With HSE06 + spin-orbit coupling, we obtain for hole carriers in BaAg$_2$GeSe$_2$S$_2$ (C2, no. 5) a S (300 K, doping 1e+18 cm⁻³) of 382 μV K⁻¹, a S (300 K, doping 1e+19 cm⁻³) of 194 μV K⁻¹ and a S (300 K, doping 1e+20 cm⁻³) of 60 μV K⁻¹.
With PBEsol, we obtain for BaAuSn (Pnma, no. 62) a mass per unit volume of 9.112 g/cm3, a nearest-neighbor distance averaged over all atoms of 3.013 Å, an a of 8.259 Å, a cell parameter along the b axis of 4.979 Å, a unit-cell edge length c of 8.031 Å and a smallest separation between any gold atom and another atom of 2.851 Å.